Calculated properties

We ran DFT (PBEsol) on BaPd3O4 in Pm-3n and found that its volume of the unit cell (Z = 2) is 207.8 Å³.
When Ce(AsO4)Br in C2/m is calculated with DFT (r2SCAN), the volume of the unit cell is 473.8 Å³ and the number of formula units Z is 4.
We ran MACE-MPA-0 (machine-learned potential) on GeSn5O6 in Cm and found that its volume of the unit cell is 447.8 Å³ and its number of atoms in the cell is 24.
When ThCo2Sn2 in P4/nmm is calculated with DFT (r2SCAN), the volume of the unit cell is 199.2 Å³, the number of formula units Z is 2 and the volume per atom is 19.92 Å³.
We ran PET-OMAD-S (machine-learned potential) on Li6AsPS2Se6 in Cm and found that its volume of the unit cell is 703.8 Å³ and its number of formula units Z is 2.
When β-NiZn in Pm-3m is calculated with DFT (PBEsol), the volume of the unit cell is 22.95 Å³, the number of formula units Z is 1 and the volume per atom is 11.47 Å³.
We ran DFT (r2SCAN) on Sr2Li2HfSe5 in C2/m and found that its volume of the unit cell is 490.3 Å³ and its number of atoms in the cell is 20.
We ran r²SCAN+rVV10 on NbO2 in P2_1/c and found that its volume of the unit cell (12 atoms) is 139.7 Å³.
When L12 Fe3Pt is calculated with DFT (PBEsol), the volume of the unit cell is 50.21 Å³ and the number of atoms in the cell is 4.
We ran DFT (PBEsol) on TaP in Pnma and found that its volume of the unit cell is 125.6 Å³ and its number of formula units Z is 4.
When Ru2RhAl3 in Cmmm is calculated with DFT-LDA, the volume of the unit cell is 155.2 Å³ and the number of atoms in the cell is 12.
We ran DFT (r2SCAN) on MgZn4Be3Te8 in P1 and found that its volume of the unit cell (Z = 1) is 428.6 Å³.
We ran DFT (r2SCAN) on K2PbGeI6 in Pc and found that its volume of the unit cell is 853.8 Å³, its number of atoms in the cell is 20 and its volume per atom is 42.69 Å³.
When Rh2In2Sn in P-3m1 is calculated with vdW-DF, the volume of the unit cell (5 atoms) is 104.9 Å³.
We ran hybrid DFT (HSE06) on NaLi2AgI4 in I-42m and found that its volume of the unit cell (16 atoms) is 583.9 Å³.
When NiAs-type CrSb in P63/mmc is calculated with DFT (PBE), the volume of the unit cell (Z = 2) is 81.84 Å³.
We ran Stillinger-Weber (force field) on Hg2SeS in P-4m2 and found that its volume of the unit cell is 106.3 Å³ and its number of atoms in the cell is 4.
When WN in P6_3/mmc is calculated with DFT (PBEsol), the volume of the unit cell is 39.71 Å³ and the number of formula units Z is 2.
We ran DFT (r2SCAN) on KScF4 in Cmcm and found that its volume of the unit cell (24 atoms) is 396.7 Å³ and its volume per atom is 16.53 Å³.
When HgSnSe in P3m1 is calculated with r²SCAN+rVV10, the volume of the unit cell (Z = 1) is 82.50 Å³.
We ran DFT (r2SCAN) on orthorhombic LaGaO3 in Pnma and found that its volume of the unit cell (Z = 4) is 236.4 Å³.
We ran PET-OMAD-S (machine-learned potential) on Cd2Sn2S3Se in R3m and found that its volume of the unit cell (hexagonal axes) is 533.9 Å³, its number of formula units Z is 3 and its volume per atom is 22.25 Å³.
We ran SevenNet-l3i5 (machine-learned potential) on Li3TeS3F in R3m and found that its volume of the unit cell (hexagonal axes, Z = 3) is 522.9 Å³.
When CoGaSn in F-43m is calculated with rSCAN, the volume of the unit cell (Z = 4) is 202.1 Å³.